First-principles data

r²SCAN+rVV10 gives monoclinic InBiCl4 [C2/c] a hole effective mass at 8° from the a* axis of 0.75 mₑ, a hole mass 8° off the c-axis of 2.8 mₑ and an effective hole mass parallel to b of 3.3 mₑ.
DFT-HSE06 gives cubic Ag3K4RbF12 [Im-3] a calculated VBM–CBM gap of 0.0 eV.
r²SCAN+rVV10 predicts that rhombohedral IrTlCl6 [R-3m] has an energy spacing of the two uppermost valence bands of 0.00 eV.
DFT-r2SCAN predicts that monoclinic InIr2Y2 [C2/c] has an unscreened free-carrier plasma energy ħω_p of 2.72 eV, a lowest of the three principal unscreened plasma energies of 2.23 eV, a position of the lowest plasmon resonance of 12.71 eV, a solar absorptance of an opaque sample of 48 %, a T_vis of a 10 nm film of 25 % and a spectral width of the hyperbolic regime of 0.00 eV.